{"compound": "hexagonal Ca1 Ga4 Pt6 Sr1", "space_group": "P6/mmm, No. 191", "method": "DFT-PBEsol", "volume of the conventional unit cell [Å³]": 213.6, "number of atoms in the cell": 12, "volume per atom [Å³]": 17.80}
{"compound": "orthorhombic Cu4 In3 Pb3 Ti6", "space_group": "Amm2, No. 38", "method": "HISS", "volume of the unit cell (32 atoms) [Å³]": 564.9}
{"compound": "tetragonal zinc telluride", "space_group": "P4_2/mnm, No. 136", "method": "r2SCAN+D3(BJ)", "unit cell volume (8 atoms) [Å³]": 236.2}
{"compound": "trigonal Al3 As2 B3 Sb4", "space_group": "P3m1, No. 156", "method": "DFT-PBEsol", "unit cell volume [Å³]": 257.4, "number of formula units Z": 1}
{"compound": "GeSi7", "space_group": "Pm", "method": "DFT (LDA)", "volume of the conventional unit cell [Å³]": 160.9, "number of atoms in the cell": 8}
{"compound": "trigonal Hg1 Mn1 Te2", "space_group": "P-3m1, No. 164", "method": "PET-OMat-S (machine-learned potential)", "volume of the conventional unit cell (Z = 1) [Å³]": 119.7, "volume per atom [Å³]": 29.93}
{"compound": "rhombohedral H6 Li3 Pt1", "space_group": "R-3c, No. 167", "method": "DFT-r2SCAN", "cell volume (hexagonal axes, 60 atoms) [Å³]": 541.8, "volume per atom [Å³]": 9.030}
{"compound": "tetragonal Ba3 Cl2 O5 Sc2", "space_group": "I4/mmm, No. 139", "method": "DFT-HSE06", "unit cell volume [Å³]": 437.8, "number of formula units Z": 2}